Y$_{2}$CaTe$_{3}$ in P$\bar{3}$m1 was studied in derived from Eliashberg theory (on r²SCAN's linear response, with PBEsol's spin-orbit correction), where its B$_{c}$(0 K) equals 6 mT.